Calculated properties

According to r²SCAN+U, GeMnO5Pr in P-1, triclinic has a Neel temperature without 4f moments of 20 K, a mean field temperature without 4f moments of 34 K, a Curie Weiss temperature without 4f moments of 25 K, a magnon bandwidth of 7.4 meV, a fastest magnon speed of 0.80 km/s and a slowest magnon speed of 0.38 km/s.
At the r²SCAN level, Ho3O7Re in C222_1, orthorhombic shows a Neel temperature without 4f moments of 56 K, a magnon bandwidth of 39 meV and a slowest magnon speed of 6.1 km/s.
According to r²SCAN, BaMn2O5Pr in P4/mmm, tetragonal has a Neel temperature without 4f moments of 500 K, a mean field temperature without 4f moments of 699 K, a Curie Weiss temperature without 4f moments of -71 K, a magnon bandwidth of 118 meV, a fastest magnon speed of 29 km/s and a slowest magnon speed of 19 km/s.